Computed values

tetragonal Sc4ZrTaCo6 (I4/mmm) was studied in r2SCAN+rVV10, where its unit-cell volume (24 atoms) equals 369.5 Å³.
Within PBE, rhombohedral Al2AsBi (R3m) is found to have a cell volume (hexagonal axes, Z = 3) of 337.4 Å³.
triclinic CdAu2SnS4 (P-1) was studied in HSEsol, where its volume of the conventional unit cell (Z = 2) equals 371.2 Å³.
Within PET-OMat-S (machine-learned potential), monoclinic MnGaB (C2/m) is found to have a cell volume V (12 atoms) of 129.1 Å³.
tetragonal Y2ScAlO6 (P4/mmm) was studied in PBEsol, where its cell volume V equals 112.8 Å³, its number of formula units Z equals 1 and its volume per atom equals 11.28 Å³.
Within PBEsol, tetragonal IrMn (P4/mmm) (remark: not the ground state) is found to have a volume of the unit cell of 24.85 Å³ and a number of atoms in the cell of 2.
Within revPBE, monoclinic YScN2 (C2/m) is found to have a volume of the conventional unit cell (Z = 4) of 214.3 Å³ and a volume per atom of 13.39 Å³.
Within r2SCAN+rVV10, FePb2C6As6 (P-31m) is found to have a cell volume of 310.0 Å³, a number of formula units Z of 1 and a volume per atom of 20.67 Å³.